DFT results

## P63/mmc Mg(10-10) on I41/amd TiO2(101)
r2SCAN+rVV10 with HSE06 band edges results
remark: this method failed a lab check: a barrier's change between two metals on one substrate
Schottky barrier Φn: 0.0251 eV
Schottky barrier Φp: 3.57 eV

## tetragonal Ti2N (111) on a palmierite-type Ba3V2O8 (01-15) substrate
r2SCAN+rVV10 with HSE06 band edges results
remark: this method failed a lab check: a barrier's change between two metals on one substrate
Schottky barrier Φn: 0.63 eV
Schottky barrier Φp: 4.71 eV

## F as an interstitial at the interface of NiSi(101) on Si(111), 1.95×10¹⁴ per cm²
DFT-HSE06 results
remark: another sort of site lies lower; a lone dopant may differ; an idealized interface; the same calculation in r2SCAN failed its lab check
Schottky barrier height for electrons: 0.86 eV
Schottky barrier height to p-type material, φBp: 0.30 eV

## Si (001) covered by TaSi2
r2SCAN with HSE06 band edges results
Schottky barrier Φn: 0.571 eV
Schottky barrier Φp: 0.548 eV
lab value: TaSi2 on Si: Schottky barrier for electrons = 0.59 eV, Schottky barrier for holes = 0.52 eV (p-type)

## AlGaAs2 (001) covered by HfSi2
r2SCAN with HSE06 band edges results
remark: this method failed a lab check: a barrier's change between two contacts on one III–V crystal; this method failed a lab check: a barrier's change between two nitrides or other such compounds on Si or Ge
Schottky barrier Φn: 1.01 eV
Schottky barrier Φp: 0.73 eV

## c-BN (110) covered by Pt2Te3
r2SCAN with HSE06 band edges results
remark: this method failed its lab check
Schottky barrier Φn: 2.54 eV
Schottky barrier Φp: 3.24 eV

## GaN (0001) covered by ZrGa2
r2SCAN with HSE06 band edges results
remark: this method failed its lab check
Schottky barrier Φn: 0.68 eV
Schottky barrier Φp: 2.47 eV

## orthorhombic SrRuO3 (101) on a rhombohedral Ba2NF (10-14) substrate
r2SCAN+rVV10 with HSE06 band edges results
remark: this method failed a lab check: a barrier's change between two metals on one substrate
Schottky barrier Φn: 0.952 eV
Schottky barrier Φp: 0.887 eV

## 6H-SiC (000-1) covered by LaB6
r2SCAN with HSE06 band edges results
remark: this method failed its lab check
Schottky barrier Φn: 2.48 eV
Schottky barrier Φp: 0.42 eV

## Cd2SeTe (110) covered by HfAl3
r2SCAN with HSE06 band edges results
remark: this method failed its lab check
Schottky barrier Φn: -0.10 eV
Schottky barrier Φp: 1.20 eV

## Si (110) covered by Y3Si5, with Au segregation
r2SCAN with HSE06 band edges results
remark: this method failed its lab check
Schottky barrier Φn: 0.51 eV
Schottky barrier Φp: 0.61 eV

## Ni (111) on a spinel-structured MgGa2O4 (001) substrate
r2SCAN+rVV10 with HSE06 band edges results
Schottky barrier Φn: 1.56 eV

## Si (110) covered by Tl
r2SCAN with HSE06 band edges results
Schottky barrier Φn: 0.710 eV
Schottky barrier Φp: 0.409 eV

## 1L-WSe2–Ta2O5 interface
r2SCAN with hybrid band edges results
remark: a learned potential made the glass; this method failed its lab check
conduction-edge offset (Ta2O5 relative to WSe2): 0.277 eV
valence-edge offset (barrier for holes): 3.639 eV

## GaN (000-1) covered by Au
r2SCAN with HSE06 band edges results
remark: this method failed its lab check
Schottky barrier Φn: 0.69 eV
Schottky barrier Φp: 2.46 eV
lab value: Au on GaN: Schottky barrier for holes = 1.9 eV (p-type, chemically cleaned, air-exposed, SXPS); Au on GaN (α): Schottky barrier for electrons = 1.02 eV (n-type)

## ZnO (10-10) covered by MoRh3
r2SCAN with HSE06 band edges results
remark: this method failed its lab check
Schottky barrier Φn: 0.03 eV
Schottky barrier Φp: 2.47 eV

## AlGaN2 (000-1) covered by Cu2Sb
r2SCAN with HSE06 band edges results
remark: this method failed its lab check
Schottky barrier Φn: 2.41 eV
Schottky barrier Φp: 1.77 eV

## Pm-3m Sc3InN(111) on Pbcm TlF(001)
r2SCAN+rVV10 with HSE06 band edges results
remark: this method failed a lab check: a barrier's change between two metals on one substrate
Schottky barrier Φn: 0.382 eV
Schottky barrier Φp: 3.11 eV

## cubic ThN (100) on an orthorhombic Sr2Sn (100) substrate
r2SCAN+rVV10 with HSE06 band edges results
remark: this method failed a lab check: a barrier's change between two metals on one substrate
Schottky barrier Φn: -0.103 eV
Schottky barrier Φp: 0.630 eV

## rutile RuO2 (101) on a hexagonal WSe2 (0001) substrate
r2SCAN+rVV10 with HSE06 band edges results
remark: this method failed a lab check: a barrier's change between two metals on one substrate
Schottky barrier Φn: 1.18 eV
Schottky barrier Φp: 0.238 eV

## Ge (001) covered by RhBi
r2SCAN with HSE06 band edges results
remark: this method failed its lab check
Schottky barrier Φn: 0.64 eV
Schottky barrier Φp: 0.01 eV

## GaN (0001) covered by NiBi2
r2SCAN with HSE06 band edges results
remark: this method failed its lab check
Schottky barrier Φn: 0.56 eV
Schottky barrier Φp: 2.59 eV

## SiGe–ScO0.91N0.39 interface
r2SCAN with hybrid band edges results
remark: a learned potential made the glass; this method failed its lab check
conduction-edge offset (ScO0.91N0.39 relative to SiGe): 1.662 eV
valence-edge offset (barrier for holes): 1.426 eV

## diamond (111) covered by MoAl5
r2SCAN with HSE06 band edges results
remark: this method failed its lab check
Schottky barrier Φn: 4.35 eV
Schottky barrier Φp: 0.95 eV

## AlP (001) covered by CaSi
r2SCAN with HSE06 band edges results
remark: this method failed a lab check: a barrier's change between two contacts on one III–V crystal; this method failed a lab check: a barrier's change between two nitrides or other such compounds on Si or Ge
Schottky barrier Φn: 0.513 eV
Schottky barrier Φp: 1.75 eV

## bcc Li (110) on a monoclinic AlGa3N4 (010) [wurtzite (11-20)] substrate
r2SCAN+rVV10 with HSE06 band edges results
remark: this method failed a lab check: a barrier's change between two metals on one substrate
Schottky barrier Φn: 1.30 eV
Schottky barrier Φp: 2.44 eV

## Eu on SiGe(001)
r2SCAN with HSE06 band edges results
Schottky barrier Φn: 0.33 eV
Schottky barrier Φp: 0.70 eV

## Pt (001) on a wolframite-structured MgWO4 (010) substrate
r2SCAN+rVV10 with HSE06 band edges results
Schottky barrier Φn: 1.61 eV

## hexagonal YCu5 (10-10) on a hexagonal CdS (10-10) substrate
r2SCAN+rVV10 with HSE06 band edges results
remark: this method failed a lab check: a barrier's change between two metals on one substrate
Schottky barrier Φn: -0.259 eV
Schottky barrier Φp: 2.45 eV

## D03 LaMg3 (110) on a fluorite CaF2 (110) substrate
r2SCAN+rVV10 with HSE06 band edges results
remark: this method failed a lab check: a barrier's change between two metals on one substrate
Schottky barrier Φn: 2.47 eV
Schottky barrier Φp: 7.02 eV

## In (101) on an orthorhombic perovskite-structured LaInO3 (100) substrate
r2SCAN+rVV10 with HSE06 band edges results
Schottky barrier Φn: 1.21 eV

## rhombohedral NiS (10-11) on a hexagonal Na3P (10-10) substrate
r2SCAN+rVV10 with HSE06 band edges results
remark: this method failed a lab check: a barrier's change between two metals on one substrate
Schottky barrier Φn: 0.64 eV
Schottky barrier Φp: 0.52 eV